Computed values

| formula | symmetry | theory | vibrational contribution to the entropy at 50 K [J/(mol K)] | vibrational contribution to the entropy at 100 K [J/(mol K)] | vibrational contribution to the entropy at 200 K [J/(mol K)] | vibrational contribution to the entropy at 298 K [J/(mol K)] | vibrational contribution to the entropy at 600 K [J/(mol K)] | vibrational contribution to the entropy at 1000 K [J/(mol K)] |
|---|---|---|---|---|---|---|---|---|
| YNbN2 | P63/mmc | r2SCAN | 2.0 | 12.4 | 40.8 | 67.6 | 127.2 | 175.6 |